r²SCAN predicts that Y6Mg5Bi (space group Immm) has a mean Bader charge (Y) of 1.05 e, a mean Bader charge (Mg) of -0.83 e and a mean Bader charge (Bi) of -2.13 e. r²SCAN predicts that Gd2WO6 (space group P212121) (at 300 K) has a lattice thermal conductivity (a) of 3.0 W/(m K), a lattice thermal conductivity (b) of 3.2 W/(m K) and a lattice thermal conductivity (c) of 3.2 W/(m K).